r²SCAN+rVV10 predicts that La2Hf2O5Te2 (I4/mmm, no. 139) (at 600 K) has an ω at 50% κ_ph accumulation (100 nm grains) of 70 1/cm and an ω at 90% κ_ph accumulation (100 nm grains) of 311 1/cm.
r2SCAN predicts that PrY3S6 (P21/m) (at 300 K) has an ω at 50% κ_ph accumulation (100 nm grains) of 66 1/cm and an ω at 90% κ_ph accumulation (100 nm grains) of 142 1/cm.
r2SCAN gives EuClF (P4/nmm, no. 129) (at 300 K) an ω at 50% κ_ph accumulation (100 nm grains) of 68 1/cm and an ω at 90% κ_ph accumulation (100 nm grains) of 243 1/cm.
r2SCAN predicts that Sr2AgF8 (Immm, no. 71) (at 300 K) has an ω at 50% κ_ph accumulation (100 nm grains) of 65 1/cm and an ω at 90% κ_ph accumulation (100 nm grains) of 239 1/cm.